Simulation summary

With r2SCAN, we obtain for CoRuRh4 [Pmmm, orthorhombic] a volume of the conventional unit cell (Z = 1) of 79.98 Å³ and a volume per atom of 13.33 Å³.